Computed values

compound, symmetry, theory, bandwidth of hyperbolic dispersion [eV], mean interband ε″ (800–2500 nm)
Mn1 Ni5 Sb1, P4/mmm, DFT-r2SCAN, 0.00, 49
zinc metal, R-3m, DFT-r2SCAN, 0.00, 7.9
Ge2 La3 Si4, C2/m, DFT-r2SCAN, 0.00, 35
LaMg4Ni, Pmma, DFT-r2SCAN, 0.00, 38
P1 S2 Sc4, Cmcm, DFT-r2SCAN, 0.00, 31
Ba3 S7 Ta2, I4/mmm, r²SCAN+rVV10, 0.67, 5.6
Ag3 Zn4, I4/mmm, DFT-r2SCAN, 0.00, 17
Al8 Cu4 Tm1, I4/mmm, DFT-r2SCAN, 0.00, 61
As1 La2 Pt8, Amm2, DFT-r2SCAN, 0.00, 44
Na1 Pd2 Pt1 Si2, Imm2, DFT-r2SCAN, 0.00, 28
Bi2 La1 Rh1, P4/nmm, r²SCAN+rVV10, 0.00, 36
Co1 Mg3 Sc4, P4/mmm, DFT-r2SCAN, 0.00, 32
La4Se3, R-3m, r²SCAN+rVV10, 0.00, 29
Mg3 Pd4 Zn1, I4/mmm, DFT-r2SCAN, 0.00, 13
Mg1 Pd1 Sn2, P21/m, DFT-r2SCAN, 0.00, 47
Ga1 Ta1 Y1, P4/nmm, DFT-r2SCAN, 0.11, 27
Ag5 Ga2 Mg5, C2/m, DFT-r2SCAN, 0.00, 54
Ag4 Ga1 In3 Sr2, P-4m2, DFT-r2SCAN, 0.00, 32
Ag4 Au2 Sr1, Cmmm, DFT-r2SCAN, 0.00, 26
Hf1 Nb1 Sc1, P4/nmm, DFT-r2SCAN, 0.00, 49
Bi1 Te2 Y3, Immm, r²SCAN+rVV10, 0.00, 2.1
Mo5 Nb6 W1, Immm, DFT-r2SCAN, 0.00, 31
Mg1 Xe2, P4/nmm, r²SCAN+rVV10, 2.00, 9.5
Ga3 Mg2 Y1, P-3m1, DFT-r2SCAN, 0.00, 42
Ba1 Ga2 Mg1 Sn2, P-3m1, DFT-r2SCAN, 0.00, 39
Cu1 Mg3, Pnma, DFT-r2SCAN, 0.00, 74
In1 Sn5, P-1, DFT-r2SCAN, 0.00, 39